Simulation summary

MgV4O20P4 (P-1, No. 2) / r2SCAN+U shifted to the HSE06 gap / n (λ = 589 nm, E at 41° to c): 1.08 / n (λ = 589 nm, E at 55° to c): 2.13 / index of refraction at 38° to the a-axis for a wavelength of 589 nm: 2.38
Ba3Nb2O18P4 (P-1, No. 2) / r2SCAN / Frohlich coupling strength for holes: 7.42 / mean LO phonon frequency ωLO: 52 meV
CsMgBr3 (cesium magnesium bromide) (P63/mmc, No. 194) / r2SCAN+rVV10 / root-mean-square displacement of Cs along one axis at 0 K: 0.054 Å / root-mean-square displacement of Mg along one axis at 0 K: 0.062 Å / root-mean-square displacement of Br along one axis at 0 K: 0.052 Å
wurtzite zinc oxide (P63mc, No. 186), magnesium substituting for zinc complexed with fluorine substituting for oxygen / HSE06 (remark: shallow levels aren't counted) / charge state stable across the entire band gap: 1 e
Y2GeBr2 (R-3m, No. 166) / LDA / softest optical mode frequency at q = 0 (negative if unstable): 79.49 cm⁻¹
diamond cubic silicon, copper interstitial / r2SCAN with HSE06 band edges / trap level Et − Ev (+/0): 1.05 eV / trap depth Ec − Et (+/0): 0.10 eV; vs expt.: Si (Fd-3m): defect level below the conduction band = 0.15 eV (for Cu, donor, interstitial Cu)
AlGaCu2Te4 (I-42m, No. 121), at 600 K / r2SCAN+rVV10 / median mean free path of heat-carrying phonons: 93 nm / median group velocity vg of the heat carriers: 2.0 km/s / κ-weighted median phonon relaxation time: 44 ps
Cs2PaI5F (I4mm) / r2SCAN+rVV10 / hull distance: 48 meV per atom / cohesion energy: 3.71 eV atom⁻¹ / ρ_calc: 4.72 g/cm3 / formation energy E_f calculated with spin–orbit coupling (SOC): -1.854 eV atom⁻¹
FeNiCa2N2 (Pmmm, No. 47) / HSE06 / calculated minimum direct energy gap: 0.08 eV
RuBi3O7 (C2221, No. 20) / r2SCAN / magnetic moment: 0.0 μB/atom
YPbCsI6 (P312, No. 149) / r2SCAN+rVV10 / hull distance: 45 meV per atom / cohesion energy: 3.22 eV atom⁻¹ / ρ_calc: 4.39 g/cm3 / formation energy E_f calculated with spin–orbit coupling (SOC): -1.299 eV atom⁻¹
Pd6CuZn2 (Fmmm) / PET-OMAD-S (machine-learned potential) / polycrystalline shear modulus in the Voigt-Reuss-Hill approximation: 53.31 GPa / Young's modulus (Voigt–Reuss–Hill average): 145.0 GPa / Poisson's ratio (Voigt–Reuss–Hill average): 0.360 / aggregate compressional wave velocity VP: 4.682 km/s / S-wave velocity of the polycrystalline material: 2.188 km/s / Debye temperature from elastic constants: 305.8 K
Ni2RbS3 (R-3m, No. 166) / r2SCAN / in-plane (ab) electron effective mass: 0.42 m_e / me* along c: 1.4 m_e
Sn4Pt2CaBa (Amm2, No. 38) / r2SCAN / D(EF) with spin-orbit interaction: 0.34 per eV per atom
GeV3O9 (Cc, No. 9) / r2SCAN+U / electron effective mass in a direction tilted 13 degrees from the perpendicular to the ab plane: 1.3 m_e / electron effective mass along b: 1.4 m_e / effective mass of electrons at an angle of 13° to the crystallographic a axis: 3.8 m_e
HfSi2O6 (C2/c, No. 15), holes / r2SCAN + SOC / Seebeck coefficient at 300 K and a carrier concentration of 1e+18 cm⁻³: 711 μV K⁻¹ / Seebeck coefficient at 300 K and a carrier concentration of 1e+19 cm⁻³: 513 μV K⁻¹ / Seebeck coefficient at 300 K and a carrier concentration of 1e+20 cm⁻³: 316 μV K⁻¹ / Seebeck coefficient at 300 K and a carrier concentration of 1e+21 cm⁻³: 135 μV K⁻¹